Crystal, Symmetry, System, Functional, Result
β-CsSiH3, -, -, LDA, lowest optical-branch frequency at the BZ center (negative for an imaginary mode) 33.18 cm⁻¹
YCd2, P6/mmm, -, PET-OMat-S (machine-learned potential), lowest optical-branch frequency at the BZ center (negative for an imaginary mode) 66.13 cm⁻¹
AlGaPSb, "P-4m2, tetragonal", at 4.5 GPa, r²SCAN, lowest optical-branch frequency at the BZ center (negative for an imaginary mode) 53.59 cm⁻¹; average κ_L at 300 K 27.30 W/m-K; in-plane (⊥ c) lattice thermal conductivity at 300 K 31.29 W/m-K; phonon thermal conductivity along the c-axis at 300 K 19.31 W/m-K; average lattice thermal conductivity of the isotopically pure crystal at 300 K 28.08 W/m-K
Hf2SnS2Se4, "C2, monoclinic", -, r²SCAN+D3(BJ), lowest optical-branch frequency at the BZ center (negative for an imaginary mode) 46.70 cm⁻¹
TaVW2 intermetallic, "P2/m, monoclinic", -, SevenNet-0 (machine-learned potential), lowest optical-branch frequency at the BZ center (negative for an imaginary mode) 73.86 cm⁻¹
MgV2O6 (magnesium metavanadate), "C2/m, monoclinic", -2.4% biaxial strain in the (010) plane, PBEsol, lowest optical-branch frequency at the BZ center (negative for an imaginary mode) 108.6 cm⁻¹
AuPd4 intermetallic, "I4/mmm, tetragonal", -, PBEsol, lowest optical-branch frequency at the BZ center (negative for an imaginary mode) 102.9 cm⁻¹
L12 GaFe3, -, +2% biaxial strain in the (001) plane, PBEsol, lowest optical-branch frequency at the BZ center (negative for an imaginary mode) 180.1 cm⁻¹
InPS2, R-3m, -, PBEsol, lowest optical-branch frequency at the BZ center (negative for an imaginary mode) -262.4 cm⁻¹
GaBP2, "P3m1, trigonal", -, r²SCAN, lowest optical-branch frequency at the BZ center (negative for an imaginary mode) 128.1 cm⁻¹; average κ_L at 300 K 54.77 W/m-K; in-plane (⊥ c) lattice thermal conductivity at 300 K 56.63 W/m-K; phonon thermal conductivity along the c-axis at 300 K 51.06 W/m-K; average lattice thermal conductivity of the isotopically pure crystal at 300 K 59.03 W/m-K
Bi4Se3O4, Amm2, -2.4% biaxial strain in the (010) plane, PBEsol, lowest optical-branch frequency at the BZ center (negative for an imaginary mode) 33.18 cm⁻¹
cesium magnesium beryllium bromide CsMgBeBr5, "P1, triclinic", on the lattice of CsMgBeCl5, PET-MAD-S 1.6 (machine-learned potential), lowest optical-branch frequency at the BZ center (negative for an imaginary mode) 46.97 cm⁻¹
SO2 (sulfur dioxide), "P2_12_12_1, orthorhombic", at 4 GPa, HSE06+D3(BJ), lowest optical-branch frequency at the BZ center (negative for an imaginary mode) 80.82 cm⁻¹
MgCu2ZnGa2 intermetallic, "P-3m1, trigonal", -, HSE06, lowest optical-branch frequency at the BZ center (negative for an imaginary mode) 63.10 cm⁻¹
zirconium tin oxide ZrSnO4, "Pc, monoclinic", -, PBEsol, lowest optical-branch frequency at the BZ center (negative for an imaginary mode) 127.1 cm⁻¹
cubic spinel cadmium indate, -, -1.2% biaxial strain in the (111) plane, r²SCAN, lowest optical-branch frequency at the BZ center (negative for an imaginary mode) 80.75 cm⁻¹
MgZn2S2Te, Imm2, -2.4% uniaxial strain along [100], PBEsol, lowest optical-branch frequency at the BZ center (negative for an imaginary mode) 51.73 cm⁻¹; average κ_L at 300 K 8.100 W/m-K; average lattice thermal conductivity of the isotopically pure crystal at 300 K 8.408 W/m-K
MgWRh2 intermetallic, "P4/mmm, tetragonal", +4.5% biaxial strain in the (100) plane, HSE06, lowest optical-branch frequency at the BZ center (negative for an imaginary mode) 109.6 cm⁻¹
HfS2 (hafnium disulfide), "R-3m, rhombohedral", -, vdW-DF-cx, lowest optical-branch frequency at the BZ center (negative for an imaginary mode) 149.3 cm⁻¹
TaNb2Ni2Al7, Cm, -, MACE-MPA-0 (machine-learned potential), lowest optical-branch frequency at the BZ center (negative for an imaginary mode) 92.53 cm⁻¹
tin cadmium selenide SnCd4Se5, "I-4, tetragonal", +3% biaxial strain in the (001) plane, r²SCAN, lowest optical-branch frequency at the BZ center (negative for an imaginary mode) 35.70 cm⁻¹; ⟨ε_∞⟩ 7.112; orientationally averaged refractive index in the long-wavelength limit 2.667
rubidium lithium gallium sulfide RbLiGa2S4, "I-4, tetragonal", +1% biaxial strain in the (100) plane, PBEsol, lowest optical-branch frequency at the BZ center (negative for an imaginary mode) 59.49 cm⁻¹
L12 Co3Ta, "Pm-3m, cubic", -, HSE06, lowest optical-branch frequency at the BZ center (negative for an imaginary mode) 179.1 cm⁻¹
AgGaTe2, R3m, -, r²SCAN, lowest optical-branch frequency at the BZ center (negative for an imaginary mode) 30.70 cm⁻¹
Al3Ga2As3Sb2, "Imm2, orthorhombic", -1.5% biaxial strain in the (001) plane, HSE06, lowest optical-branch frequency at the BZ center (negative for an imaginary mode) 53.92 cm⁻¹
CsAuF6 (cesium hexafluoroaurate), "R-3, rhombohedral", -, PBEsol, lowest optical-branch frequency at the BZ center (negative for an imaginary mode) 49.64 cm⁻¹; ⟨ε_∞⟩ 2.463; orientationally averaged refractive index in the long-wavelength limit 1.569; refractive index difference n_e − n_o 0.018
Fe5In, P-3m1, -, PET-OMat-S (machine-learned potential), lowest optical-branch frequency at the BZ center (negative for an imaginary mode) 132.0 cm⁻¹
gallium aluminum arsenide Ga3Al4As7, "R3m, rhombohedral", -, PET-MAD-S 1.6+D3(BJ) (machine-learned potential), lowest optical-branch frequency at the BZ center (negative for an imaginary mode) 35.67 cm⁻¹; average κ_L at 300 K 34.75 W/m-K; in-plane (⊥ c) lattice thermal conductivity at 300 K 39.51 W/m-K; phonon thermal conductivity along the c-axis at 300 K 25.23 W/m-K; average lattice thermal conductivity of the isotopically pure crystal at 300 K 35.16 W/m-K
Ti2Rh intermetallic, "I4/mmm, tetragonal", -1% biaxial strain in the (100) plane, r²SCAN, lowest optical-branch frequency at the BZ center (negative for an imaginary mode) 178.2 cm⁻¹
GaB2N2P, "I-4m2, tetragonal", at 9 GPa, r²SCAN, lowest optical-branch frequency at the BZ center (negative for an imaginary mode) 210.6 cm⁻¹; average κ_L at 300 K 64.12 W/m-K; in-plane (⊥ c) lattice thermal conductivity at 300 K 75.25 W/m-K; average lattice thermal conductivity of the isotopically pure crystal at 300 K 69.06 W/m-K
ruthenium silicide Ru2Si, "P-62m, hexagonal", on the lattice of Co2Si, PET-OMat-S (machine-learned potential), lowest optical-branch frequency at the BZ center (negative for an imaginary mode) 148.1 cm⁻¹
Ba4AsSe2F, P2/m, -, PBEsol, lowest optical-branch frequency at the BZ center (negative for an imaginary mode) -81.71 cm⁻¹